Computed values

When SnMgCu2S4 (I-42m, no. 121) is calculated with DFT (r2SCAN), the unit cell volume is 329.8 Å³ and the number of atoms in the cell is 16.
When Ni3MgO4 (Pm-3m, no. 221) is calculated with HSEsol, the unit cell volume is 70.64 Å³ and the number of formula units Z is 1.
When Ti2NiTe4 (P-3m1, no. 164) is calculated with r2SCAN+rVV10, the cell volume V is 161.5 Å³, the number of formula units Z is 1 and the volume per atom is 23.07 Å³.
We ran hybrid DFT (HSE06) on Ba6Se3Te2S (C2/m, no. 12) and found that its unit-cell volume (Z = 2) is 919.0 Å³.
We ran DFT-PBE on Hf2Nb2C3 (I4/mmm, no. 139) and found that its unit cell volume (Z = 2) is 188.8 Å³.
We ran rev-vdW-DF2 on NS2AsF6 (C2/m, no. 12) and found that its unit cell volume (20 atoms) is 319.2 Å³.
When Ba2H2AtCl (P4mm, no. 99) is calculated with DFT (r2SCAN), the unit cell volume is 170.7 Å³, the number of atoms in the cell is 6 and the volume per atom is 28.46 Å³.
We ran DFT (r2SCAN) on Ca20Si8O42C3 (P1, no. 1) and found that its cell volume V (73 atoms) is 969.4 Å³.
We ran DFT (r2SCAN) on Co2Si (I4/mcm, no. 140) and found that its unit cell volume is 131.5 Å³ and its number of atoms in the cell is 12.
We ran DFT (r2SCAN) on RuFeSb4 (P2/m, no. 10) and found that its unit cell volume (Z = 1) is 126.7 Å³.
We ran DFT-PBEsol on ZrHf (R-3m, no. 166) and found that its cell volume V (hexagonal axes) is 131.2 Å³ and its number of atoms in the cell is 6.
We ran DFT-PBEsol on Ga4NAs3 (P-43m) and found that its volume of the unit cell (Z = 1) is 154.9 Å³.
We ran DFT-PBEsol on Sn2AgCa (P4/nmm, no. 129) and found that its conventional cell volume (Z = 2) is 190.6 Å³.
We ran r2SCAN+rVV10 on hydrophilite (CaCl2) and found that its cell volume V is 164.2 Å³, its number of formula units Z is 2 and its volume per atom is 27.37 Å³.
We ran hybrid DFT (HSE06) on Ag2Ba5Li3Te5F5 (P-4, no. 81) and found that its volume of the conventional unit cell (Z = 2) is 998.0 Å³.
When NiPdCoFe3 (Cm, no. 8) is calculated with DFT-PBEsol, the cell volume is 139.6 Å³ and the number of atoms in the cell is 12.